{"formula": "InAu2CuSb2", "sg": "P-4m2, tetragonal", "xc": "DFT-r2SCAN", "cell volume [Å³]": 136.6, "number of formula units Z": 1}